First-principles data

According to LDA, rock-salt GeS (space group Fm-3m) (external pressure of 2 GPa) (remark: doubtful) has a bulk modulus of 85 GPa. Measurements on GeS (alpha-SnS type, Pnma) at ambient pressure find a bulk modulus of 40.7 GPa. According to vdW-DF-cx, Reuss's bound, as under hydrostatic pressure, delafossite CuCrO2 has a bulk modulus of 133 GPa. In the lab, CuCrO2 (R-3m) shows a bulk modulus of 156 GPa (delafossite, rhombohedral, powder, high-pressure XRD). According to r²SCAN, tetragonal CeCo2Si2 (space group I4/mmm) has a bulk modulus of 129 GPa. According to MACE-MPA-0 (machine-learned potential), tetragonal Nb4VCrMn6 (space group I4/mmm) has a bulk modulus of 216 GPa.